Formula, Space group, Method, Result
Ba3CaS4, Cmmm, SevenNet-l3i5 (machine-learned potential), unit-cell volume 498.2 Å³; number of atoms in the cell 16; volume per atom 31.14 Å³
Mg6As2BiSb, Fmm2, DFT (PBE), unit-cell volume 1097 Å³; number of atoms in the cell 40
Si2GeO6, C2, DFT (LDA), unit-cell volume 224.7 Å³; number of formula units Z 2
TiNb2CN2, P-3m1, r2SCAN+SOC, unit-cell volume (6 atoms) 63.14 Å³
Sc4Ir2Mg, R-3m, N12, "unit-cell volume (hexagonal axes, Z = 3) 402.2 Å³; volume per atom 19.15 Å³"
α-zinc pyrovanadate, -, DFT (r2SCAN), unit-cell volume (Z = 4) 579.9 Å³
GeTiO2Te, I4mm, DFT (PBEsol), unit-cell volume (10 atoms) 152.9 Å³
monoclinic WO3, P21/c, PBE0, unit-cell volume (Z = 8) 444.2 Å³
CdZn3STe3, Amm2, OFR2, unit-cell volume 432.1 Å³; number of formula units Z 2
silver metaborate (AgBO2), C2/c, rev-vdW-DF2, unit-cell volume (16 atoms) 196.6 Å³; volume per atom 12.28 Å³
KBOS, Cc, r2SCAN+rVV10, unit-cell volume (16 atoms) 325.3 Å³; volume per atom 20.33 Å³
Ba3CaTe2Se2, Pm, hybrid DFT (HSE06), unit-cell volume (8 atoms) 297.9 Å³